First-principles data

Crystal  Space group  Theory  Isochoric specific heat at 298 K [J/(g K)]
Ga2Al2Sb2O9  No. 55  r2SCAN  0.467
CrSbS  No. 198  r2SCAN  0.334
vacancy-ordered double perovskite Cs2PtBr6  -  r²SCAN+rVV10  0.232
CsK2Ag3Bi2 intermetallic  No. 166  r²SCAN+rVV10  0.206
quartz-type BAsO4  No. 152  r2SCAN  0.590
In2BP3O12  No. 176  r2SCAN  0.532
ordered CuAlTe1.5S0.5  No. 5  r²SCAN+rVV10  0.309
LiBaMnO3 (lithium barium manganese oxide)  No. 63  r²SCAN+U  0.489
Mn3SiO4F2  Pnma  r²SCAN+U  0.652
Rb2ZrF6  P-3m1  r2SCAN  0.529
ordered AlSb0.5P0.5  No. 122  r²SCAN+rVV10  0.418
YBiTe3 (yttrium bismuth telluride)  No. 11  r²SCAN+rVV10  0.179
MgV2O4 (magnesium vanadium oxide)  No. 8  r²SCAN+U  0.680
Ba2ZrSe2S2  No. 139  r²SCAN+rVV10  0.282
KGd2CuS4 (potassium gadolinium copper sulfide)  No. 63  r2SCAN  0.342
Mg2CdTeSe2  No. 36  r²SCAN+rVV10  0.315